Simulation summary

Calculations on BaSrNH (space group P6_3mc) with DFT (r2SCAN) yield a cell volume of 178.3 Å³ and a number of formula units Z of 2.
With DFT (r2SCAN), we obtain for Zn6IrPt (space group P4/mmm) a unit-cell volume of 110.4 Å³ and a number of atoms in the cell of 8.